Ir2PtTi3 [Cmmm, orthorhombic]; DFT-r2SCAN; Drude plasma energy ħΩ_p: 5.08 eV; √⟨v_F²⟩: 4.41 ×10⁵ m/s; ρλ: 9.24 ×10⁻¹⁶ Ω m²; minimum plasma energy ħω_p: 4.80 eV; ωp,max: 5.56 eV; ρ × λ (best axis): 8.70 ×10⁻¹⁶ Ω m²
glassy Te-Se-Ge-Sn (31 at.% Se, 23 at.% Ge and 14 at.% Sn, balance Te); r2SCAN+rVV10 (remark: a learned potential made the glass; its conductivities tend to be high); Cahill-Watson-Pohl minimum thermal conductivity at T = 300 K: 0.26 W m⁻¹ K⁻¹; Cahill–Pohl κ_min in the high-temperature limit: 0.27 W m⁻¹ K⁻¹; longitudinal elastic wave speed: 2.34 km s⁻¹; S-wave velocity: 1.22 km s⁻¹
glassy WO3, Co dopant on a W site; DFT-HSE06 (remark: this method failed its lab check; a learned potential made the glass); standard deviation of the (0/-4) charge transition level above the VBM across sites: 0.45 eV
Cl6CsNa2Pu [R3, rhombohedral]; r2SCAN+rVV10; size of the spin moment per plutonium atom with spin-orbit interaction included: 4.55 Bohr magnetons; total spin moment M_spin with spin–orbit coupling (SOC): 4.85 μB per formula unit